Computed values

DFT-r2SCAN predicts that lithium strontium iridium hydride (LiSrIrH₆) [No. 216] has a conduction-band effective mass of 0.53 m_0.
GLLB-SC predicts that sodium tantalum oxide [No. 62] (at 3 GPa) has a conduction-band effective mass of 1.69 m_0.